First-principles data

LuYIr6BC3 (P-6m2) | PBE | cell volume V 158.3 Å³ | number of formula units Z 1
CN2TiV2 (P-3m1) | r2SCAN+SOC | cell volume V 54.06 Å³ | number of atoms in the cell 6
NbVRu4Zn2 (P4/mmm) | r2SCAN | cell volume V (Z = 1) 111.9 Å³
As2Cs2Na3Rb (R-3m) | r2SCAN+SOC | cell volume V (hexagonal axes, 24 atoms) 965.4 Å³
Zr2GeC (R3m) | r2SCAN | cell volume V (hexagonal axes) 199.1 Å³ | number of atoms in the cell 12 | volume per atom 16.59 Å³
B2O3S3SnZr (P1) | PBE0-1/3 | cell volume V 180.8 Å³ | number of formula units Z 1
C54-Si2Ti | r2SCAN | cell volume V (24 atoms) 335.7 Å³
AlSe4W (Pmmm) | r2SCAN | cell volume V 265.0 Å³ | number of atoms in the cell 12
Zr3NiS (Pnma) | r2SCAN | cell volume V (Z = 4) 370.4 Å³
AlB3N2P2 (P3m1) | GFN1-xTB (tight binding) | cell volume V 95.77 Å³ | number of atoms in the cell 8
AgAlMg (Imma) | PBEsol | cell volume V (Z = 4) 214.5 Å³
MgCd7S4Se4 (P3m1) | PET-OMat-S (machine-learned potential) | cell volume V (16 atoms) 441.7 Å³
Ba3NaO6Sb (R-3c) | HSE06 | cell volume V (hexagonal axes, 66 atoms) 1088 Å³
AgAlO8Se2 (C2/m) | PBEsol | cell volume V (Z = 2) 315.6 Å³ | volume per atom 13.15 Å³
graphite (C) (P63/mmc) | LDA | cell volume V (4 atoms) 34.37 Å³
SrSc2TiO6 (P4/mmm) | rigid-ion Morse (force field) | cell volume V 132.5 Å³ | number of formula units Z 1